Simulation summary

* Zr2MoGa (P4/mmm): r2SCAN cell volume per atom 18.8 Å3/atom
* Mg2MnRh5B2 (001) surface (P4/mbm, No. 127), terminated by Mn (out of Mg2MnB2) over 5 Rh and, on the other side, terminated by Mg2B2 (out of Mg2MnB2) over 5 Rh: r2SCAN averaged surface energy E_surf 2.51 J/m^2, mean tensile surface stress averaged over in-plane directions 1.7 N/m